r2SCAN with HSE06 band edges run on Sm(SeO₃)Cl [Pnma], Cl self-interstitial (remark: further charges may be stable) finished: zero phonon line (electron capture at charge 0) = 4.39 eV, relaxation energy (electron capture at charge 0) = 1.75 eV, emission peak if radiative (electron capture at charge 0) = 2.65 eV, emission width at 300 K (electron capture at charge 0) = 0.76 eV
r2SCAN with HSE06 band edges run on sodium metaphosphate [P-1], substitutional F on the O site, lattice site 2i, frac. coords [0.13, 0.73, 0.51] finished: zero phonon line (hole capture at charge -1) = 3.96 eV, relaxation energy (hole capture at charge -1) = 2.25 eV, mean phonon energy (hole capture at charge -1) = 59 meV, lower bound on the Huang Rhys factor (hole capture at charge -1) = 38.4, classical barrier to nonradiative capture (hole capture at charge -1) = 0.32 eV, emission peak if radiative (hole capture at charge -1) = 1.70 eV
r2SCAN with HSE06 band edges run on SrSi6N8 [Imm2], C on N's site, site 4d at 0 0.32 0.14 finished: zero phonon line (electron capture at charge 0) = 2.82 eV, relaxation energy (electron capture at charge 0) = 0.78 eV, mean phonon energy (electron capture at charge 0) = 81 meV, lower bound on the Huang Rhys factor (electron capture at charge 0) = 9.6, classical barrier to nonradiative capture (electron capture at charge 0) = 1.34 eV, emission peak if radiative (electron capture at charge 0) = 2.04 eV
r2SCAN with HSE06 band edges run on yttrium pentaphosphate [C2/c], substitutional S on the O site, 8f site, fractional coordinates 0.08, 0.07, 0.09 (remark: further charges may be stable) finished: zero phonon line (electron capture at charge +1) = 5.77 eV, relaxation energy (electron capture at charge +1) = 1.43 eV, mean phonon energy (electron capture at charge +1) = 74 meV, lower bound on the Huang Rhys factor (electron capture at charge +1) = 19.4, classical barrier to nonradiative capture (electron capture at charge +1) = 3.29 eV, emission peak if radiative (electron capture at charge +1) = 4.34 eV
r2SCAN with HSE06 band edges run on orthorhombic BTO, substitutional N on the O site, 4e site (0.5, 0.24, 0.27) (remark: By its imaginary polar vibration the perfect crystal would distort at 0 K, and these numbers are for the undistorted form) finished: zero phonon line (electron capture at charge 0) = 2.14 eV, relaxation energy (electron capture at charge 0) = 1.08 eV, mean phonon energy (electron capture at charge 0) = 56 meV, lower bound on the Huang Rhys factor (electron capture at charge 0) = 19.1, classical barrier to nonradiative capture (electron capture at charge 0) = 0.26 eV, emission peak if radiative (electron capture at charge 0) = 1.06 eV
r2SCAN with HSE06 band edges run on tetragonal hafnia, substitutional Sc on the Hf site finished: zero phonon line (electron capture at charge 0) = 5.57 eV, relaxation energy (electron capture at charge 0) = 1.64 eV, mean phonon energy (electron capture at charge 0) = 46 meV, lower bound on the Huang Rhys factor (electron capture at charge 0) = 35.8, classical barrier to nonradiative capture (electron capture at charge 0) = 2.35 eV, emission peak if radiative (electron capture at charge 0) = 3.93 eV
r2SCAN with HSE06 band edges run on Ba₄Ga₂O₇ [P2₁/c], vacant Ba site, 4e site (0.25, 0.55, 0.79) finished: zero phonon line (electron capture at charge -1) = 3.66 eV, relaxation energy (electron capture at charge -1) = 1.16 eV, mean phonon energy (electron capture at charge -1) = 45 meV, lower bound on the Huang Rhys factor (electron capture at charge -1) = 25.7, classical barrier to nonradiative capture (electron capture at charge -1) = 1.35 eV, emission peak if radiative (electron capture at charge -1) = 2.50 eV
r2SCAN with HSE06 band edges run on Cd₃BeS₄ [I-42m], S self-interstitial finished: zero phonon line (electron capture at charge +1) = 2.06 eV, relaxation energy (electron capture at charge +1) = 0.41 eV, mean phonon energy (electron capture at charge +1) = 44 meV, lower bound on the Huang Rhys factor (electron capture at charge +1) = 9.2, classical barrier to nonradiative capture (electron capture at charge +1) = 1.67 eV, emission peak if radiative (electron capture at charge +1) = 1.65 eV
r2SCAN with HSE06 band edges run on tin(II) oxysulfate [P-42₁c], substitutional Li on the Sn site, 8e site (0.02, 0.29, 0.76) finished: zero phonon line (electron capture at charge 0) = 3.28 eV, relaxation energy (electron capture at charge 0) = 1.28 eV, mean phonon energy (electron capture at charge 0) = 58 meV, classical barrier to nonradiative capture (electron capture at charge 0) = 0.78 eV, emission peak if radiative (electron capture at charge 0) = 2.00 eV, emission width at 300 K (electron capture at charge 0) = 0.71 eV
HSE06 run on indium niobate [P2/c], substitutional vanadium on the Nb site finished: zero phonon line (hole capture at charge -1) = 2.88 eV, relaxation energy (hole capture at charge -1) = 0.96 eV, mean phonon energy (hole capture at charge -1) = 78 meV, lower bound on the Huang Rhys factor (hole capture at charge -1) = 12.3, classical barrier to nonradiative capture (hole capture at charge -1) = 0.96 eV, emission peak if radiative (hole capture at charge -1) = 1.92 eV
r2SCAN with HSE06 band edges run on Zn₄V₂O₉ [P2₁], vacant O site, at (0.01, 0.18, 0.08), Wyckoff 2a (remark: further charges may be stable) finished: zero phonon line (hole capture at charge +1) = 2.56 eV, relaxation energy (hole capture at charge +1) = 0.86 eV, mean phonon energy (hole capture at charge +1) = 72 meV, lower bound on the Huang Rhys factor (hole capture at charge +1) = 12.0, classical barrier to nonradiative capture (hole capture at charge +1) = 0.83 eV, emission peak if radiative (hole capture at charge +1) = 1.70 eV
r2SCAN with HSE06 band edges run on Ruddlesden-Popper Sr2HfO4 [I4/mmm], N on O's site, site 4c at 0 0.5 0 (remark: further charges may be stable; The perfect crystal gains by a distortion that a defect or a carrier set off in another calculation, so it is probably unstable at 0 K, and these numbers are for the undistorted form) finished: zero phonon line (electron capture at charge 0) = 3.29 eV, relaxation energy (electron capture at charge 0) = 1.68 eV, mean phonon energy (electron capture at charge 0) = 43 meV, emission peak if radiative (electron capture at charge 0) = 1.61 eV, emission width at 300 K (electron capture at charge 0) = 0.77 eV